With r²SCAN, we obtain for SrCaAg (C2/m, #12) a volume of the conventional unit cell (Z = 4) of 409.7 Å³ and a volume per atom of 34.14 Å³. Calculations on Ca₆GeAsN₂ (P4₂/mnm, #136) with r²SCAN yield a volume of the conventional unit cell of 431.8 Å³ and a number of atoms in the cell of 20. With AM05, we obtain for ZnO2 (Pa-3) a volume of the conventional unit cell (Z = 4) of 116.1 Å³ and a volume per atom of 9.676 Å³. With GFN1-xTB (tight binding), we obtain for CuAgZnBr₄ (P222, #16) (remark: doubtful: it relaxed to a cell whose proportions differ from the given one's by over 8%) a volume of the conventional unit cell (7 atoms) of 207.0 Å³. With GGA-PBE, we obtain for Y₂MgAu₂ (P4/mbm, #127) a volume of the conventional unit cell (Z = 2) of 239.8 Å³. Calculations on Ni₃PdInBi (P-6m2, #187) with GGA-PBEsol yield a volume of the conventional unit cell of 91.36 Å³ and a number of formula units Z of 1. Calculations on LiCuGa₂Se₄ (I-42m, #121) with r2SCAN+D3(BJ)-ATM yield a volume of the conventional unit cell of 351.7 Å³, a number of formula units Z of 2 and a volume per atom of 21.98 Å³. Calculations on In₂Al₂BAs₄P (Cm, #8) with PET-OMat-S+D3(BJ) (machine-learned potential) yield a volume of the conventional unit cell (20 atoms) of 440.3 Å³. Calculations on Hg₂Al₅In₃Sb₈Te₂ (Pm, #6) with PET-OMAD-S (machine-learned potential) yield a volume of the conventional unit cell of 633.8 Å³, a number of atoms in the cell of 20 and a volume per atom of 31.69 Å³. Calculations on AgSb2Sn (P4mm) with PET-OMat-S (machine-learned potential) yield a volume of the conventional unit cell (Z = 1) of 100.6 Å³. Calculations on SmY₂Ta₃O₁₂ (C2/c, #15) with r²SCAN yield a volume of the conventional unit cell of 897.1 Å³, a number of atoms in the cell of 72 and a volume per atom of 12.46 Å³. With GGA-PBE, we obtain for Zr₃TiFe₈ (R3m, #160) a volume of the conventional unit cell (hexagonal axes) of 506.9 Å³, a number of formula units Z of 3 and a volume per atom of 14.08 Å³. Calculations on AgCu₂AsSe₄ (I-42m, #121) with GGA-PBEsol yield a volume of the conventional unit cell of 355.4 Å³ and a number of formula units Z of 2. Calculations on ZrRuO₄ (P2₁/c, #14) with r²SCAN yield a volume of the conventional unit cell (Z = 2) of 141.2 Å³. Calculations on antifluorite lithium sulfide with optB88-vdW yield a volume of the conventional unit cell of 183.8 Å³ and a number of atoms in the cell of 12. With GGA-PBEsol, we obtain for SrMgAu₂Sn₂ (P-3m1, #164) a volume of the conventional unit cell (Z = 1) of 140.6 Å³. Calculations on SmIr₂B₂ (Fddd, #70) with r²SCAN yield a volume of the conventional unit cell of 592.4 Å³ and a number of formula units Z of 8. Calculations on Zr₃Cu₄Si₂ (P-62m, #189) with PET-MAD-S 1.6 (machine-learned potential) yield a volume of the conventional unit cell of 138.3 Å³ and a number of formula units Z of 1. With r²SCAN, we obtain for YCoGa (P-62m, #189) a volume of the conventional unit cell (9 atoms) of 156.0 Å³. With r²SCAN, we obtain for Pd₃Cu₂Au₃ (Amm2, #38) a volume of the conventional unit cell (16 atoms) of 242.5 Å³. With SevenNet-0 (machine-learned potential), we obtain for Ti4NbCo5 (P4/mmm) a volume of the conventional unit cell of 134.6 Å³, a number of formula units Z of 1 and a volume per atom of 13.46 Å³. Calculations on In₃BAs₄ (Pmm2, #25) with MS0 yield a volume of the conventional unit cell of 193.3 Å³ and a number of formula units Z of 1. With r²SCAN, we obtain for TmRu (Pm-3m) a volume of the conventional unit cell of 36.74 Å³ and a number of formula units Z of 1. Calculations on SnBi₂S₂Te₂ (I-4m2, #119) with PET-MAD-S 1.6 (machine-learned potential) yield a volume of the conventional unit cell (14 atoms) of 417.1 Å³. With HSE06+D3, we obtain for PbThO₄ (C2/c, #15) a volume of the conventional unit cell (Z = 4) of 335.3 Å³. Calculations on Sn₃Ge₂Pb (I-4m2, #119) with rev-vdW-DF2 yield a volume of the conventional unit cell of 403.9 Å³ and a number of formula units Z of 2. Calculations on BaMgAl (Pnma, #62) with r²SCAN yield a volume of the conventional unit cell of 375.1 Å³, a number of atoms in the cell of 12 and a volume per atom of 31.26 Å³. With GGA-PBE, we obtain for AgCu₂Ga (F-43m, #216) a volume of the conventional unit cell of 230.4 Å³ and a number of atoms in the cell of 16. With r²SCAN, we obtain for CaCo₂Ga₂B (P4/mmm, #123) a volume of the conventional unit cell of 84.78 Å³ and a number of formula units Z of 1. With r²SCAN, we obtain for La₂CH₂ (I-4m2, #119) a volume of the conventional unit cell (10 atoms) of 263.3 Å³. Calculations on Hg₅Se₂Te₃ (Imm2, #44) with PET-OMat-S (machine-learned potential) yield a volume of the conventional unit cell of 688.2 Å³ and a number of formula units Z of 2. With GGA-PBEsol, we obtain for CoPd5 (R32) a volume of the conventional unit cell (hexagonal axes) of 254.4 Å³, a number of atoms in the cell of 18 and a volume per atom of 14.13 Å³.